r²SCAN, harmonic, at constant volume run on ZnPd2Ca2 (#71), element: Zn finished: harmonic heat capacity at 298 K by r2SCAN = 120.0 J/(mol K)
r²SCAN, harmonic, at constant volume run on TaK2SbO6 (#225), element: Sb finished: harmonic heat capacity at 298 K by r2SCAN = 196 J/(mol K)
r²SCAN, harmonic, at constant volume run on MoLiNaO4 (#91), element: Li finished: harmonic heat capacity at 298 K by r2SCAN = 133.7 J/(mol K)
r²SCAN, harmonic, at constant volume run on LaTlSe2 (#166), element: Tl finished: harmonic heat capacity at 298 K by r2SCAN = 97.6 J/(mol K)